First-principles data

orthorhombic lithium niobium oxide (LiNbO3) in Ima2, No. 46 | r2SCAN | net magnetization 0.0 μB/atom
antifluorite Na2O | r2SCAN+rVV10 | net magnetization 0.0 μB/atom
trigonal Li2AuBi intermetallic in P-3m1, No. 164 | r2SCAN | net magnetization 0.0 μB/atom
trigonal Ti2PoO6 in P-31m, No. 162 | r2SCAN | net magnetization 0.0 μB/atom
tetragonal LaRuSn intermetallic in P4/nmm, No. 129 | r2SCAN | net magnetization 0.0 μB/atom
tetragonal sodium manganese nitride (NaMnN2) in I-42d, No. 122 | r2SCAN | net magnetization 0.0 μB/atom
orthorhombic AlPS in Pnma, No. 62 | BEEF-vdW | net magnetization 0.0 μB/atom
hexagonal indium nitride (InN) in P6_3/mmc, No. 194 | r2SCAN | net magnetization 0.0 μB/atom
orthorhombic YIO4 in Cmcm, No. 63 | r2SCAN+rVV10 | net magnetization 0.0 μB/atom
B2 ZnNi | r2SCAN (remark: the magnetic order is undecided) | net magnetization 0.1 μB/atom
hexagonal ZrO | r2SCAN | net magnetization 0.0 μB/atom
rhombohedral thallium lanthanum oxide (TlLaO2) in R-3m, No. 166 | r2SCAN+rVV10 | net magnetization 0.0 μB/atom
Ta2OsIrSi2 in Pmn21 | PBE | net magnetization 0.0 μB/atom
tetragonal Cd2OF2 in I-42d, No. 122 | r2SCAN+D4 | net magnetization 0.0 μB/atom
orthorhombic thallium lead bromide (Tl2PbBr4) in Pbam, No. 55 | r2SCAN+rVV10 | net magnetization 0.0 μB/atom
tetragonal rhodium silver cadmium hydride (RhAgCd2H2) in P4/mmm, No. 123 | r2SCAN | net magnetization 0.0 μB/atom